First-principles data

1. Mg3V2O8 (R-3m): DFT (r2SCAN) electronic permittivity 3.47, ionic permittivity 5.25, refractive index 1.86, birefringence 0.039, reflectance below the gap 0.091, electronic polarisability 15.3 Å³ per formula unit
2. TiSnGeO$_6$ (#163): DFT (r2SCAN) electronic permittivity 4.91, ionic permittivity 16.1, refractive index 2.22, birefringence 0.165, reflectance below the gap 0.143, electronic polarisability 12.7 Å³ per formula unit